First-principles data

| formula | functional | remark | result |
|---|---|---|---|
| Au (100) [Fm-3m]/SrHfO3 (010) [Pnma] stack | r2SCAN+rVV10 | this method failed a lab check: work of separation | work of separation 1.17 J/m² |
| P213 PtAl(100) on Fm-3m GeTe(100) | r2SCAN+rVV10 | this method failed a lab check: work of separation | work of separation 1.27 J/m² |
| Fe3Si (110) [Fm-3m]/Sb2Se3 (100) [Pnma] stack | r2SCAN+rVV10 | this method failed a lab check: work of separation | work of separation 1.79 J/m² |
| Cu2HgSiSe4 (010) [Pmn21]/Ca4P2O (101) [I4/mmm] stack | r2SCAN+rVV10 | - | work of separation 1.03 J/m²; shortest distance across 2.13 Å; interface dipole 1.86 eV |
| Fm-3m Cu(100) on I4/m Ba2CaWO6(001) | r2SCAN+rVV10 | this method failed a lab check: work of separation | work of separation 1.14 J/m² |
| Cr3C (011) [Pnma]/Cu2HgGeS4 (110) [I-42m] stack | r2SCAN+rVV10 | this method failed a lab check: work of separation | work of separation 2.69 J/m² |
| Ti2O (01-11) [P-3m1]/ScGe (010) [Cmcm] stack | r2SCAN+rVV10 | - | work of separation 2.25 J/m²; shortest distance across 2.37 Å; contact potential 0.73 eV |
| Sb2Te (0001) [P-3m1]/NbAs (103) [I41md] stack | r2SCAN+rVV10 | - | work of separation 0.838 J/m²; shortest distance across 2.78 Å; contact potential -0.301 eV |
| P3112 V6C5(0001) on P42/nmc ZrO2(001) | r2SCAN+rVV10 | this method failed a lab check: work of separation | work of separation 3.01 J/m² |
| CaNb2O6 (100) [Pbcn]/TiO2 (112) [I41/amd] stack, fit 2 | r2SCAN+rVV10 | - | work of separation 0.451 J/m²; shortest distance across 2.50 Å; interface dipole -1.72 eV |
| FePt (001) [P4/mmm]/Ca3WO6 (010) [P21/c] stack | r2SCAN+rVV10 | this method failed a lab check: work of separation | work of separation 2.00 J/m² |
| P4/mmm FeNi(001) on Fm-3m Rh(100) | r2SCAN+rVV10 | - | work of separation 5.21 J/m²; shortest distance across 2.46 Å; contact potential -0.166 eV |